{"formula": "trigonal FeI₆Np", "sg": "P3̄1m", "xc": "r²SCAN+U+rVV10 shifted to the HSE06 gap", "static refractive index n(0)": 2.25, "optical dielectric constant": 5.04, "real part of the complex refractive index at 589 nm": 2.48, "static electronic birefringence": 0.132, "Δn(589 nm)": 0.189, "photon energy at which the direct absorption coefficient reaches 1 μm⁻¹ [eV]": 1.95}